Calculated properties

Compound; Space group; Method; Reflectance (λ = 450 nm) [%]; Reflectance (λ = 550 nm) [%]; Reflectance (λ = 633 nm) [%]; Reflectance (λ = 650 nm) [%]
intermetallic Ca3InGa2; P4/mmm, No. 123; r2SCAN meta-GGA; 53; 64; 70; 70
MgIrPd2B (magnesium iridium palladium boride); P4/mmm, No. 123; r2SCAN meta-GGA; 58; 62; 60; 60
CeMoN3; Pnma; r2SCAN meta-GGA; 43; 44; 44; 44
Co3Pt; C2/m; r2SCAN meta-GGA; 63; 63; 67; 68